Calculated properties

crystal; symmetry; theory; result
Ru2VO5; P1; r2SCAN+U; "unit-cell volume 169.1 Å³; number of atoms in the cell 16"
Sc₄PtAu₂Ga; R3̄m, #166; DFT-PBEsol; unit-cell volume (hexagonal axes, 24 atoms) 441.4 Å³
NaSrFeH₆; F4̄3m, #216; DFT-r2SCAN; unit-cell volume (36 atoms) 390.2 Å³
ordered Cs₀.₅K₀.₅S; P6̄2m, #189; DFT-PBEsol; "unit-cell volume (12 atoms) 413.0 Å³; volume per atom 34.42 Å³"
ZrWN; P3m1; DFT (LDA); "unit-cell volume 40.56 Å³; number of atoms in the cell 3"
GaLuO₃; Cmcm, #63; SevenNet-0 (machine-learned potential); "unit-cell volume 213.0 Å³; number of formula units Z 4; volume per atom 10.65 Å³"
Lu₆Y₆Ni₂CuGa₃Ge₆; P2₁/m, #11; DFT-PBEsol; "unit-cell volume (Z = 2) 1018 Å³; volume per atom 21.21 Å³"
KMgAsO₃; P2₁3, #198; DFT-r2SCAN; "unit-cell volume 360.2 Å³; number of formula units Z 4"
Ru₂Cu; I4/mmm, #139; WC; "unit-cell volume 77.91 Å³; number of atoms in the cell 6"
Ti₂Nb₅C; C2/m, #12; r2SCAN+rVV10; "unit-cell volume 256.5 Å³; number of atoms in the cell 16"
Pb₂ZrGeO₆; Amm2, #38; DFT-PBE; unit-cell volume (Z = 2) 285.4 Å³
Zr₂PtSi₂; C2/m, #12; DFT-r2SCAN; "unit-cell volume 342.2 Å³; number of atoms in the cell 20"
CsCl-type TlBr; Pm3̄m, #221; MACE-MPA-0 (machine-learned potential); unit-cell volume (2 atoms) 68.16 Å³
W₂MoO₉; Cmmm, #65; DFT-PBE; "unit-cell volume 366.3 Å³; number of formula units Z 2"
Co₃AuSn₂; P3̄m1, #164; DFT-PBEsol; "unit-cell volume 85.81 Å³; number of atoms in the cell 6"
BaCoFeAs₂; I4̄m2, #119; DFT-PBEsol; unit-cell volume (Z = 2) 189.6 Å³